Simulation summary

the magnesium zinc cadmium oxide Mg2ZnCdO4 (space group I-4, #82) was studied in DFT (r2SCAN), where its minimum optical phonon frequency ω_min at the Γ point (imaginary modes negative) equals 124.7 cm-1, its average ε_∞ equals 3.670, its n_∞ (orientational average) equals 1.916 and its refractive index difference n_e − n_o equals 0.009. Within r²SCAN with HSE06 band edges, substitutional fluorine on the oxygen site in rubidium thulium oxide RbTmO2 (space group R-3m, #166) (in the growth that favours it most) (remark: further charges may be stable) is found to have a defect formation energy E^f for a mid-gap Fermi level of 0.17 eV. Within DFT (r2SCAN), the nickel cobalt sulfide Ni2CoS6 (space group P-3, #147) is found to have a modulus of rigidity of 73 GPa and an E-modulus of 175 GPa. the cesium barium calcium fluoride Cs4BaCa3F12 (space group Im-3m, #229) was studied in DFT (r2SCAN), where its EFG asymmetry parameter η at the Ca site equals 0.00, its modulus of the calcium nuclear quadrupole coupling e²Qq/h equals 3.36 MHz and its highest pure quadrupole resonance frequency of calcium equals 0.721 MHz. Within hybrid DFT (HSE06), intermetallic LaCuPb (space group P63mc, #186) (-1.5% biaxial strain in the (10-10) plane) is found to have a volume of 25.1 Å³/atom. Within r²SCAN+rVV10, Sr4GeI4 (space group C2/m, #12) is found to have an electron effective mass along the b axis of 0.30 mₑ, an electron mass 4° off the [10−1] direction of 0.41 mₑ and an effective electron mass at 21° to the ab-plane normal of 0.99 mₑ. Y6AgTe3Se2 (space group C2/m) was studied in r²SCAN+rVV10, where its calculated fundamental gap including spin–orbit effects equals 0.00 eV. Within r²SCAN+U+rVV10, the thallium manganese bromide Tl2MnBr4 (space group P21/m, #11) is found to have a Curie-Weiss temperature θ_CW of -6.0 K.